[MS-B86bl] (100) lanthanum orthovanadate surface (P4/nbm), film 11.5 angstroms in thickness (remark: doubtful: it includes the strain energy of another functional's geometry): γ_surf = 0.24 J/m^2
[hybrid DFT (HSE06)] CaPtGeSi2 (I4mm), (100) surface, 6.4 Å film (remark: doubtful: it includes the strain energy of another functional's geometry): γ_surf = 0.97 J/m^2
[DFT (r2SCAN)] (21-30) α-zirconium surface: γ_surf = 1.81 J/m^2 [measured: Zr (α (hcp), P63/mmc): mean surface energy 1.9 J/m²]
[DFT (r2SCAN)] BaPd4B (barium palladium boride) (Pnma), (100) slab, terminated by Ba over 2 Pd: γ_surf = 1.23 J/m^2